DFT results

compound; space group; system; theory; remark; result
KTlZnI₄; P2₁/m; -; r²SCAN+rVV10; -; "number of electrons in occupied 3p states per K atom 6.0; K 3p-band center vs. VBM (occupied states) -12.83 eV; number of electrons in occupied 6s states per Tl atom 2.0; Tl 6s-band center vs. VBM (occupied states) -3.91 eV; number of electrons in occupied 6p states per Tl atom 0.9; number of electrons in occupied 3d states per Zn atom 10"
SmAgPb; P63mc; holes; HSE06 hybrid DFT; -; "(S²σ/τ)_max at T = 300 K 0.22 ×10¹⁰ W/(m K² s); (S²σ/τ)_max at T = 600 K 1.4 ×10¹⁰ W/(m K² s); (S²σ/τ)_max at T = 900 K 3.9 ×10¹⁰ W/(m K² s)"
Y2RhCu; P21/m; -; r2SCAN meta-GGA; -; formation energy -0.58 eV atom⁻¹
La₃(BO₃)S₃; P-1; -; r2SCAN meta-GGA; -; "pressure derivative of the band gap -18.6 meV/GPa; calculated volume deformation potential of the band gap a_V 1.59 eV; calculated slope of the minimum direct gap vs. ln(V/V_0) 1.56 eV; incompressibility K 85.5 GPa"
CaMg₂Se₃; P-3m1; -; MACE-MPA-0+D3(BJ) (machine-learned potential); -; lowest zone-center optical phonon frequency (negative if imaginary) 83.65 cm^-1
V₂O₄(OH); C2/m; -; HSE06 hybrid DFT; -; maximum magnitude of the atomic-sphere moment μ(V) 0.79 μB
Sr₂ZnTiS₅; Cmc2₁; missing S atom, Wyck. 4a, frac. coords. 0 0.28 0.04; r²SCAN with HSE06 band edges; "further charges may be stable; By its imaginary polar vibration the perfect crystal would distort at 0 K, and these numbers are for the undistorted form"; emission FWHM at 300 K for hole capture in charge state +1 0.36 eV
In₃Si₂₃; Pm-3n; calculated at 300 K; r2SCAN meta-GGA; "metallic, and in good metals electrons carry most of the heat; the lattice part leaves out scattering by electrons, so may be too high"; "phononic part of the thermal conductivity 2.9 W m⁻¹ K⁻¹; lattice thermal conductivity κ_l in the absence of isotopic disorder 2.9 W m⁻¹ K⁻¹; polycrystalline lattice thermal conductivity (100 nm grain size) 2.5 W m⁻¹ K⁻¹; phonon thermal diffusivity 1.7 mm²/s; ρc_v 1.71 MJ/(m³ K); specific-heat-weighted anharmonic phonon linewidth in percent of frequency 6.1"